Calculated properties

PuZrF6 (R-3m)
functional: r2SCAN+U
average Bader charge of Pu: 1.87 e
average Bader charge of Zr: 2.82 e
average Bader charge of F: -0.78 e

CuPtPdMg (Pmmm, no. 47)
functional: DFT-r2SCAN
electric field gradient V$_{zz}$ at Mg: 0.71 ×10²¹ V/m²
(V$_{xx}$ − V$_{yy}$)/V$_{zz}$ at the Mg site: 0.69
abs(C$_{Q}$) for Mg: 3.44 MHz
highest Mg NQR frequency: 0.957 MHz
electric field gradient V$_{zz}$ at Pd: -6.44 ×10²¹ V/m²
(V$_{xx}$ − V$_{yy}$)/V$_{zz}$ at the Pd site: 0.92

ScRh$_{3}$ on top of CdSe(0001)
functional: r2SCAN with HSE06 band edges
remark: this method failed its lab check
barrier height Φ$_{Bn}$: -0.40 eV
barrier height Φ$_{Bp}$: 1.81 eV

SnGa$_{4}$Ba$_{4}$Se$_{12}$ (P$\bar{4}$2$_{1}$c, no. 114)
functional: DD-r2SCANH with spin-orbit coupling
theoretical band gap: 2.75 eV
lab value: band gap = 2.16 eV (tetragonal)

Ti$_{4}$FeTe$_{8}$ (C2/m, no. 12)
functional: r2SCAN+rVV10
B$_{0}$: 46 GPa

C$_{7}$H$_{13}$InO$_{2}$ (P$\bar{1}$, no. 2)
functional: r2SCAN+rVV10
electron effective mass: 3.30 mₑ

pyrochlore Zr$_{2}$La$_{2}$O$_{7}$, Mg substitutional on La (Mg$_{\mathrm{La}}$)
functional: r2SCAN with HSE06 band edges
remark: further charges may be stable
N$_{unpaired}$ (q = +2): 1
N$_{unpaired}$ (q = 0): 1
N$_{unpaired}$ (q = -1): 0.00

Nb$_{3}$ZrC$_{4}$ (R$\bar{3}$m, no. 166), (01$\bar{1}$8) surface plane, terminated by Nb3ZrC4 over Nb3ZrC4
functional: DFT-r2SCAN
outward displacement of the outermost C atoms relative to the slab centre: 0.02 Å
outward displacement of the outermost Nb atoms relative to the slab centre: -0.16 Å
outward displacement of the outermost Zr atoms relative to the slab centre: 0.00 Å

ordered Mg$_{0.5}$Cd$_{0.25}$Zn$_{0.25}$O (I$\bar{4}$2m, no. 121), missing Zn atom (V$_{\mathrm{Zn}}$), in the growth environment that most promotes this defect
functional: r2SCAN with HSE06 band edges
remark: further charges may be stable
formation energy at the VBM for charge state +4: 5.28 eV
formation energy at the VBM for charge state -1: 5.88 eV
formation energy at the VBM for charge state -2: 8.13 eV

VTiO$_{4}$ (Cmmm, no. 65)
functional: r2SCAN+U
NN V–O separation: 1.90 Å
NN Ti–O separation: 1.95 Å

InTl$_{2}$RbCl$_{6}$ (R$\bar{3}$, no. 148)
functional: r2SCAN+rVV10
formation energy relative to the convex hull: 43 meV atom⁻¹
cohesive energy: 3.15 eV/atom
crystal density: 4.37 g/cm^3
energy of formation including the spin-orbit interaction: -1.504 eV/atom

BeK$_{4}$AsP (R3m, no. 160)
functional: HSE06@PBE
theoretical smallest direct gap: 1.680 eV

CuGa3As2Te2 (P-4m2)
functional: DFT-PBEsol
lowest zone-centre optic mode frequency (negative when imaginary): 47.76 1/cm

BiCa$_{2}$ (I4/mmm, no. 139), (0 0 1) surface plane, terminated by Ca over Bi, from the bulk band edges
functional: DFT-HSE06
surface ionisation energy: 2.83 eV

SrGa2As2 (P2/m)
functional: DFT-r2SCAN
hole effective mass at 6 degrees from the crystallographic a direction: 0.18 mₑ
hole effective mass along the b axis: 0.65 mₑ
hole mass 6° off the ab-plane normal: 1.8 mₑ

Ta$_{3}$AlS$_{6}$ (P6$_{3}$/mcm, no. 193)
functional: DFT-r2SCAN
CIE 1976 lightness: 68
redness (a*): 0.00
colour coordinate b*: -2
C*: 2